First-principles data

Formula, Symmetry, System, Functional, Remark, Result, lab value
henmilite Ca2CuB2O12H12, #2, -, r2SCAN shifted to the HSE06 gap, -, refractive index at long wavelengths 1.57; electronic permittivity 2.47; refractive index at 589 nm 1.58; birefringence at long wavelengths 0.039; birefringence at 589 nm 0.043; Abbe number 73, "Ca2Cu(B(OH)4)2(OH)4 (henmilite, P-1): refractive index 1.585 (at 589 nm, least principal value)"
hexagonal CuMg4La, #189, "(10-10) slab, Mg-terminated, with La beneath", r2SCAN, -, work function 3.18 eV, -
tetragonal RhNi2Mn, #119, -, r2SCAN, -, states at the Fermi level 1.01 per eV per atom, -
Fm-3m Cs2GeF6(111) with a Pm-3m HoMg(111) overlayer, -, -, r2SCAN+rVV10, this method failed a lab check: work of separation, work of separation 0.29 J/m², -
orthorhombic VBaN2, #64, "(010) slab, Ba-terminated, with N beneath", r2SCAN, -, outer atoms move out from slab middle (Ba) -0.03 Å, -
orthorhombic AlIrRh, #69, lattice fixed to that of RhCoAl, PBEsol, -, mean distance to the nearest neighbour 2.425 Å; mean distance from the Ir site to its 9 nearest neighbours 2.636 Å, -
monoclinic BaCO3, P21/m, -, r2SCAN, -, isochoric specific heat at 298 K 0.420 J/(g K), -
Tl2PaOs3O12, R-3m, -, r2SCAN, -, formation energy -1.58 eV per atom, -